crystal, symmetry, system, theory, remark, result
CsNaAgCl₃ (cesium sodium silver chloride), P2₁/m, -, r²SCAN+rVV10, -, electron effective mass 0.60 electron masses
Mg4ZnSe5, R3m, electrons, HSE06+SOC, -, highest power factor over relaxation time (300 K) 1.8 ×10¹⁰ W/(m K² s); highest power factor over relaxation time (600 K) 4.9 ×10¹⁰ W/(m K² s); highest power factor over relaxation time (900 K) 8.2 ×10¹⁰ W/(m K² s)
In5Al, I4/mcm, -, r²SCAN, -, mean Bader basin volume (In) 26.9 Å³; mean Bader basin volume (Al) 18.4 Å³
AuCrSe₄ (gold chromium selenide), P2/m, temperature: 600 K, r²SCAN, -, cubic forces at classical thermal displacements percent of harmonic 25; four phonon percent of heat carrying phonons scattering 10; tunnelling percent of conductivity 1
Ti₂FeIr₂CuGa₂, P4̄m2, -, MACE-MPA-0 (machine-learned potential), -, elastic constant C44 102.5 GPa; Poisson's ratio (Hill average) 0.355; longitudinal speed of sound in a polycrystal 4.885 km/s; transverse speed of sound in a polycrystal 2.318 km/s; elastic Debye temperature 323.3 K
Ag₁₀Si₃S₁₁, P1̄, "N incorporated on the S sublattice, site multiplicity 2, Wyckoff letter i, coordinates 0.48, 0.4, 0.43", r²SCAN with HSE06 band edges, -, transition level above valence band (0/-1) 0.06 eV; transition level below conduction band (0/-1) 1.95 eV
Li₅YS₄ (lithium yttrium sulfide), P2/m, -, r²SCAN, -, formation energy -1.74 eV per atom
BaFeSbO₆, P312, treated as non-magnetic, r²SCAN, -, volume 14.6 Å³ per atom
Ba2LaZn2TaO8, P4/mmm, -, r²SCAN+SOC, "The undoped crystal's own electrons and holes change the coefficient by 10 μV/K or more up to 10¹⁸ per cm³ at 300 K, up to 10¹⁹ at 600 K and up to 10²⁰ at 900 K, and the second set's often at heavier doping and lower temperature too. Those values, of which some even have their sign reversed, hang on the gap, and on giving electrons and holes the same relaxation time. r2SCAN usually makes a gap too narrow. HSE06 gives these bands a gap of 1.27 eV", "undoped conductivity over relaxation time (a, 300 K) 0.037 ×10¹⁸ per Ω m s; undoped conductivity over relaxation time (a, 600 K) 0.93 ×10¹⁸ per Ω m s; undoped conductivity over relaxation time (a, 900 K) 3.2 ×10¹⁸ per Ω m s"
Sr3O(CO4), I4/mcm, "O vacancy, site 16l at 0.12 0.62 0.33", r²SCAN with HSE06 band edges, further charges may be stable, zero phonon line (hole capture at charge +1) 3.37 eV; mean phonon energy (hole capture at charge +1) 92 meV; classical barrier to nonradiative capture (hole capture at charge +1) 0.18 eV; emission width at 300 K (hole capture at charge +1) 1.07 eV
Y₅TeSe₅, C2/m, -, r²SCAN+rVV10, -, resistivity times mean free path along worst axis 31.2 ×10⁻¹⁶ Ω m²
intermetallic Nb₁₀Mo, C2/m, -, r²SCAN, -, resistivity times mean free path along worst axis 6.96 ×10⁻¹⁶ Ω m²